Calculated properties

- Cs₃MgMn₂Cl₉ (R3m, rhombohedral): HSE maximum absolute site-projected moment within Mn spheres 4.48 Bohr magnetons
- monoclinic zirconia (P2₁/c, monoclinic), As(Zr) center, in the growth limit that most favours this defect: r²SCAN with HSE06 band edges formation energy (charge +1, Fermi level at VBM) -0.93 eV, formation energy (charge 0, Fermi level at VBM) 1.78 eV, formation energy (charge -1, Fermi level at VBM) 3.69 eV